Calculated properties

formula  symmetry  case  method  remark  E_f [eV atom⁻¹]
tetragonal Sc5NiIn4  P4/mmm  -  r²SCAN  -  -0.54
tetragonal EuPd2As2  I4/mmm  -  r²SCAN  -  -0.88
trigonal CsRbTiF6  P312  -  r²SCAN  -  -3.48
tetragonal BaAgSn  P4/nmm  -  WC  -  -0.53
hexagonal LaRh3Al2  P6/mmm  -  LDA  -  -0.89
monoclinic SrGaRuO5  C2/c  -  r²SCAN  -  -2.00
monoclinic Ti2Cr2C3  C2/m  -  r²SCAN  -  -0.54
orthorhombic La2PdPtAu2Al4  Amm2  -  HSE  -  -0.96
hexagonal AgCu3Au3In  P-6m2  1 + 1 superlattice  LDA  doubtful: it includes the strain energy of another functional's geometry  0.01
K2Cd2F4BrCl  I4mm  -  r²SCAN  -  -2.34
orthorhombic LaYMnRh2  Pmmm  1 + 1 superlattice  PET-OMat-S (machine-learned potential)  -  -0.53
cubic EuCu3Fe4O12  Im-3  -  r²SCAN+U  -  -1.49